r²SCAN predicts that monoclinic GdKO12P4 (C2/c) has a net moment of 0.39 μB/atom. r²SCAN gives tetragonal CuF6Fr2 (I4/mmm) a net moment of 0.11 μB/atom. r²SCAN gives rhombohedral IrO5Sc2 (R-3m) (remark: the magnetic order is undecided) a net moment of 0.07 μB/atom. HSE predicts that monoclinic Cu2SeSnTe3Zn (Cm) has a net moment of 0.00 μB/atom. r2SCANh predicts that monoclinic Ca2NaO6Os (P2_1/c) (remark: the magnetic order is undecided) has a net moment of 0.10 μB/atom. HSEsol predicts that tetragonal yttrium pyrogermanate has a net moment of 0.00 μB/atom. r²SCAN predicts that Co3Mn3Ge2Te4 (P-6m2) (remark: the magnetic order is undecided) has a net moment of 1.21 μB/atom. r²SCAN predicts that orthorhombic Ir4Mn3Ni (Pmmm) has a net moment of 0.46 μB/atom. r²SCAN gives triclinic AgMg2O6W (P1) a net moment of 0.10 μB/atom. r2SCAN+U gives monoclinic Mo10O30Rb3 (C2/m) a net moment of 0.02 μB/atom. r²SCAN gives rhombohedral InTi6W (R-3m) a net moment of 0.00 μB/atom. r²SCAN gives cubic Ba17Ca12 (I-43m) a net moment of 0.05 μB/atom.